Calculated properties

P2ON2F2 [Fdd2]
functional: r2SCAN meta-GGA
net moment: 0.00 μB/formula unit

Hf2Zr8ZnSb5 [No. 97]
functional: r2SCAN meta-GGA
total magnetic moment: 0.00 μB per formula unit

InSnCrF6 [P3]
functional: vdW-DF
remark: another spin order may be lower
magnetic moment: 3.00 μB per formula unit

PbPa15N16 [No. 229]
functional: GGA-PBEsol
total magnetic moment per formula unit: 0.00 μB

GaZr4Sn3Te2Se2 [No. 111]
functional: r2SCAN meta-GGA
magnetic moment per formula unit: 0.00 μB

RuRhNi [P3m1]
functional: r2SCAN meta-GGA
remark: doubtful; another spin order may be lower
total magnetic moment: 0.94 μB per formula unit

TmSc2Bi [No. 63]
functional: r2SCAN meta-GGA
remark: 4f moments left out; the magnetic order is undecided
total spin moment: 1.5 μB/formula unit

Li8Mn4O11 [No. 1]
functional: r2SCAN meta-GGA
net magnetic moment: 0.00 μB per formula unit

Dy2MgTiO6 [R3m]
functional: r2SCAN meta-GGA
remark: 4f moments left out
total spin moment: 0.00 μB/formula unit

LuMn4Si3 [Cmcm]
functional: r2SCAN meta-GGA
remark: the magnetic order is undecided
net moment: 10.14 μB/formula unit

Rh5Co [No. 123]
functional: BLYP+SOC
net magnetic moment: 0.00 μB/formula unit

cubic RbCaF3
functional: r2SCAN meta-GGA
net moment per formula unit: 0.00 μB